Calculations on wurtzite CdS (P63mc) (ε_biax = +0.5% in the (11-20) plane) with Stillinger-Weber (force field) yield an E(ε) − E(0) of 0.512 meV/atom and a mean biaxial stress (tension positive) of 0.658 GPa. Calculations on Hg5Se4Te (R3m) (ε_biax = +3% in the (0001) plane) with SOGGA11 yield an E(ε) − E(0) of 10.75 meV/atom and a mean biaxial stress (tension positive) of 1.723 GPa. With TM, we obtain for ScGaN2 (R-3m) (+2% [0001] uniaxial strain, lateral dimensions fixed) an E(ε) − E(0) of 5.164 meV/atom and a uniaxial tensile stress (negative in compression) of 8.152 GPa. Calculations on zircon (ZrSiO4) (ε_biax = +1.5% in the (110) plane) with r²SCAN+D3(BJ) yield an E(ε) − E(0) of 4.978 meV/atom and a mean biaxial stress (tension positive) of 4.845 GPa. Calculations on CaBiSe2Br (C2/m) (ε_biax = +1.5% in the (001) plane) with DFT (PBEsol) yield an E(ε) − E(0) of 2.451 meV/atom and a mean biaxial stress (tension positive) of 0.911 GPa. Calculations on C10H8Br2F2Sb2Pt (P-1) (ε_biax = +1% in the (100) plane) with r²SCAN+D3(BJ) yield an E(ε) − E(0) of 0.224 meV/atom and a mean biaxial stress (tension positive) of 0.261 GPa. Calculations on TiSnO4 (I-4m2) (ε_biax = +1.5% in the (001) plane) with r2SCAN meta-GGA yield an E(ε) − E(0) of 4.348 meV/atom and a mean biaxial stress (tension positive) of 3.847 GPa. Calculations on epsilon-MoO3 (uniaxially strained by -1.5% along [001]) with rVV10 yield an E(ε) − E(0) of 0.330 meV/atom and a uniaxial tensile stress (negative in compression) of -0.536 GPa.